{"formula": "ZnSnO2", "sg": "C2/m, monoclinic", "xc": "DFT-r2SCAN", "single-crystal elastic constant C44 [GPa]": 29.6, "single-crystal elastic constant C55 [GPa]": 27.1, "single-crystal elastic constant C66 [GPa]": 4.4, "single-crystal elastic constant C15 [GPa]": 3.8, "single-crystal elastic constant C25 [GPa]": 5.4, "single-crystal elastic constant C35 [GPa]": 26.3}
{"formula": "tetragonal Zn3P2(100)/tetragonal CuInS2(110) stack", "xc": "r2SCAN+rVV10", "ideal work of separation [J m-2]": 1.47, "smallest cross-interface atomic separation [Å]": 2.27, "dipole potential step across the interface [eV]": -0.124}
{"formula": "Co(0001) on Bi2O3(−101) (bismite structure)", "xc": "r2SCAN+rVV10 with HSE06 band edges", "n-type Schottky barrier [eV]": 1.28}
{"formula": "CrTaO4", "sg": "P21/c, monoclinic", "xc": "r2SCAN + SOC", "m_orb(Cr) for M ∥ b [Bohr magnetons]": -0.029}
{"formula": "Pd(111) on NaTaO3(120) (orthorhombic perovskite structure)", "xc": "r2SCAN+rVV10", "remark": "this method failed a lab check: a work of adhesion's change between two substrates", "ideal work of separation [J m-2]": 0.880, "work of adhesion Wad (at most 2γ_metal) [J m-2]": 0.882, "Young contact angle θY [°]": 122}
{"formula": "Tb2CuGe4O12", "sg": "P-1, triclinic", "xc": "r2SCAN+U", "net non-4f magnetic moment [μB per formula unit]": 1, "magnetization excluding 4f moments [T]": 0.046}
{"formula": "AcAgSeS", "sg": "R-3m, rhombohedral", "xc": "r2SCAN + SOC", "valence-band spin splitting [meV]": 0.00, "valence-band linear Rashba/Dresselhaus spin-splitting coefficient [eV Å]": 0.00, "conduction-band spin splitting [meV]": 0.00, "CB spin-splitting coefficient α [eV Å]": 0.00}
{"formula": "MgCuAu4Zn2", "sg": "R-3m, rhombohedral", "xc": "DFT-r2SCAN", "shear modulus of elasticity [GPa]": 24.4, "Young's modulus [GPa]": 68.9, "Poisson ratio": 0.41, "ρ_calc [g/cc]": 13.3, "K [GPa]": 127, "universal anisotropy": 9.8}
{"formula": "InGa3Al4N8", "sg": "P3m1, trigonal", "xc": "DFT-HSE06", "calculated direct band gap [eV]": 2.638, "hole effective mass mh* harmonically averaged over directions [m_0]": 0.821}
{"formula": "La4NiCu3", "sg": "Pm", "xc": "DFT-r2SCAN", "single-crystal elastic constant C11 [GPa]": 57.3, "single-crystal elastic constant C12 [GPa]": 41.9, "single-crystal elastic constant C13 [GPa]": 52.1, "single-crystal elastic constant C22 [GPa]": 78.8, "single-crystal elastic constant C23 [GPa]": 38.2, "single-crystal elastic constant C33 [GPa]": 72.4}
{"formula": "HgSn2Zn3O6", "sg": "P4mm, tetragonal", "xc": "r2SCAN+rVV10", "ρ_calc [g/cc]": 6.917, "mean NN distance [Å]": 2.068, "a [Å]": 3.896, "unit cell dimension c [Å]": 11.55, "average distance from the Hg site to its 4 nearest neighbors [Å]": 2.288}
{"formula": "SrCoRh", "sg": "P4/nmm, tetragonal", "case": "double counting: fixed, bands: pbesol, kelvin: 600", "xc": "PBEsol+DMFT at 600 K with a fixed double counting", "DMFT magnetic-ion character of the band-edge states (lesser of the two edge values, 0 if there is no gap or a broad band defines it) [%]": 0.00}
{"formula": "La2W2O9", "sg": "I213, cubic", "xc": "DFT-r2SCAN", "net magnetic moment μ [Bohr magnetons per atom]": 0.00}
{"formula": "C4H4TlI3N2", "sg": "P-1, triclinic", "xc": "r2SCAN+D3(BJ)", "remark": "doubtful", "electron band mass [m_0]": 1.92}
{"formula": "Mn4O7F", "sg": "Pc, monoclinic", "xc": "r2SCAN+U", "DOS at EF [per eV per atom]": 0.059}
{"formula": "AgAuO2", "sg": "Cmcm, orthorhombic", "case": "with the lattice vectors of NaAuO2", "xc": "optB86b-vdW", "average DOS within approximately ±0.2 eV of the Fermi level [states/eV per atom]": 0.128}